Simulation summary

| Crystal | Symmetry | Case | Functional | Remark | Result |
|---|---|---|---|---|---|
| NaTa3N5 | Cmcm, no. 63 | - | r2SCAN | - | optical reflectivity R at 450 nm 30 %; optical reflectivity R at 550 nm 21 %; optical reflectivity R at 633 nm 21 %; optical reflectivity R at 650 nm 22 % |
| Ca2RhAg | P4/mmm, no. 123 | - | r2SCAN | - | imaginary part of the dielectric constant due to interband transitions at 0.5 eV 75; imaginary part of the dielectric constant due to interband transitions at 0.75 eV 68; imaginary part of the dielectric constant due to interband transitions at 1 eV 42; imaginary part of the dielectric constant due to interband transitions at 1.25 eV 29; imaginary part of the dielectric constant due to interband transitions at 1.5 eV 15; imaginary part of the dielectric constant due to interband transitions at 2 eV 9.7 |
| VMn4Co10Ge5 | R-3m | - | r²SCAN+SOC | - | spin contribution to the magnetization 1.16 T |
| ZnTiTeO6 | P-31c, no. 163 | electrons | r²SCAN+SOC | - | Seebeck coefficient S at T = 900 K and doping concentration 1e+18 cm⁻³ -715 μV K⁻¹; Seebeck coefficient S at T = 900 K and doping concentration 1e+19 cm⁻³ -517 μV K⁻¹; Seebeck coefficient S at T = 900 K and doping concentration 1e+20 cm⁻³ -322 μV K⁻¹; Seebeck coefficient S at T = 900 K and doping concentration 1e+21 cm⁻³ -144 μV K⁻¹ |
| SbSe2 | C2/m | +2% biaxial strain in the (001) plane | rVV10 | doubtful | electron band mass 0.14 m₀ |
| Ag2Zn5 | C2/m, no. 12 | - | r2SCAN | - | optical reflectivity R at 450 nm 75 %; optical reflectivity R at 550 nm 76 %; optical reflectivity R at 633 nm 77 %; optical reflectivity R at 650 nm 77 % |
| In3P2Sb | Cm, no. 8 | - | r2SCAN | - | average distance d_avg from In to the 4 nearest atoms 2.654 Å |
| KClO3 | Pnma, no. 62 | - | r2SCAN | - | electron band mass 3.30 m₀ |
| half-Heusler ZrCoAs | - | gap: own, wavelength: 365, period: 100, width: 30, height: 150 | Meep, on r²SCAN | - | polarization extinction ratio (PER) of the wire grid at 365 nm 48.6 dB; pass-axis transmittance of the wire grid at 365 nm 58 % |
| FrPaZrTe5 | Pmma, no. 51 | - | r²SCAN+rVV10 | - | Fr-site Vzz -1.91 ×10²¹ V/m²; (Vxx − Vyy)/Vzz at the Fr site 0.86; Zr-site Vzz -7.02 ×10²¹ V/m²; (Vxx − Vyy)/Vzz at the Zr site 0.22; magnitude of CQ(Zr) 29.9 MHz; highest Zr NQR frequency 8.87 MHz |
| Ti2Bi(100) surface | I4/mmm, no. 139 | thickness t = 8.1 Å | HISS | - | DOS near EF (about ±0.2 eV) 0.831 states/eV per atom |
| InGaSe3 | Cmc2_1, no. 36 | - | r²SCAN+D3(BJ) | - | heat of formation -0.70 eV/atom |
| YbPo | Fm-3m, no. 225 | - | r²SCAN+rVV10 | - | distance between the nearest ytterbium and polonium atoms 3.20 Å |
| Sr2Si(100) [Pnma]/YN(100) [Fm-3m] | - | - | r²SCAN+rVV10 | - | ideal work of separation (W_sep) 0.64 J m⁻²; shortest interatomic distance across the interface 2.65 Å; interfacial dipole shift -0.22 eV |
| ZrZnInAl | Pmmm | Au substituting for Zn, 1 in 8 | LDA | doubtful: it includes the strain energy of another functional's geometry | substitution energy -0.45 eV |
| Na5BiSe4 | Immm, no. 71 | - | r²SCAN+SOC | - | valence-band spin-splitting energy 0.00 meV; coefficient α of the SOC-induced valence-band spin splitting 0.00 eV Å; spin splitting of the conduction band 0.00 meV; k-linear conduction-band spin-splitting coefficient 0.00 eV Å |